First-principles data

tetragonal Mg$_{3}$Ni$_{4}$In [P4/mmm, No. 123]; r²SCAN; main component V$_{zz}$ of the EFG tensor at Ni: 0.41 ×10²¹ V/m²; nickel electric field gradient (EFG) asymmetry parameter: 0.10; size of the Ni NMR quadrupolar coupling C$_{Q}$: 1.59 MHz; frequency of the uppermost Ni NQR line: 0.795 MHz; main component V$_{zz}$ of the EFG tensor at In: 0.58 ×10²¹ V/m²; indium electric field gradient (EFG) asymmetry parameter: 0.00
BaLaAgTeS2 [Cmcm]; r2SCAN+rVV10; main component V$_{zz}$ of the EFG tensor at Ag: 3.43 ×10²¹ V/m²; silver electric field gradient (EFG) asymmetry parameter: 0.22; main component V$_{zz}$ of the EFG tensor at Ba: -4.96 ×10²¹ V/m²; barium electric field gradient (EFG) asymmetry parameter: 0.38; size of the Ba NMR quadrupolar coupling C$_{Q}$: 28.3 MHz; frequency of the uppermost Ba NQR line: 14.5 MHz
monoclinic RbKGeTeSe$_{2}$ [C2/m, No. 12]; r2SCAN+rVV10; main component V$_{zz}$ of the EFG tensor at Te: -52.9 ×10²¹ V/m²; tellurium electric field gradient (EFG) asymmetry parameter: 0.50
monoclinic Li$_{3}$V(HPO$_{4}$)(PO$_{4}$)(OH) [C2/m, No. 12]; r2SCAN+U; main component V$_{zz}$ of the EFG tensor at V: 7.76 ×10²¹ V/m²; vanadium electric field gradient (EFG) asymmetry parameter: 0.52; size of the V NMR quadrupolar coupling C$_{Q}$: 9.75 MHz; frequency of the uppermost V NQR line: 2.03 MHz